* V3TiO8 (P1): r2SCAN+U field gradient Vzz (Ti) 2.48 ×10²¹ V/m², field gradient's asymmetry (Ti) 0.72, quadrupole coupling size (Ti) 14.8 MHz, highest NQR line (Ti) 3.00 MHz
* NbScPbBaO6 (R3): GGA-PBEsol formation energy -2.83 eV per atom